First-principles data

barium copper nitride (BaCuN) in C2/c was studied in HSE06 + SOC, where its intrinsic σ/τ at 300 K equals 2.9e-05 ×10¹⁸ per Ω m s, its intrinsic σ/τ at 600 K equals 0.018 ×10¹⁸ per Ω m s and its intrinsic σ/τ at 900 K equals 0.21 ×10¹⁸ per Ω m s.
AsP3 in Cm was studied in r²SCAN + SOC (remark: The undoped crystal's own electrons and holes change the coefficient by 10 μV/K or more up to 10¹⁹ per cm³ at 300 K, up to 10²⁰ at 600 K and up to 10²⁰ at 900 K, and the second set's often at heavier doping and lower temperature too. Those values, of which some even have their sign reversed, hang on the gap, and on giving electrons and holes the same relaxation time. r2SCAN usually makes a gap too narrow. HSE06 gives these bands a gap of 0.55 eV), where its conductivity-to-relaxation-time ratio (undoped, most conductive direction, 300 K) equals 0.23 ×10¹⁸ per Ω m s, its conductivity-to-relaxation-time ratio (undoped, most conductive direction, 600 K) equals 3.0 ×10¹⁸ per Ω m s, its conductivity-to-relaxation-time ratio (undoped, most conductive direction, 900 K) equals 8.7 ×10¹⁸ per Ω m s, its undoped electrical conductivity normalised by relaxation time τ (second principal axis, 300 K) equals 0.17 ×10¹⁸ per Ω m s, its undoped electrical conductivity normalised by relaxation time τ (second principal axis, 600 K) equals 2.3 ×10¹⁸ per Ω m s and its undoped electrical conductivity normalised by relaxation time τ (second principal axis, 900 K) equals 6.8 ×10¹⁸ per Ω m s.